Calculated properties

TiVO₃ (R3̄); GGA-PBE; conventional cell volume (hexagonal axes, 30 atoms) 310.8 Å³; volume per atom 10.36 Å³
Li5Tl2 (R-3m); GGA-PBE; unit cell volume (hexagonal axes) 397.1 Å³; number of formula units Z 3; volume per atom 18.91 Å³